Simulation summary

## CaTi$_4$O$_8$ (P$\bar{1}$)
r2SCAN+U results
total spin moment: 0.00 μB per formula unit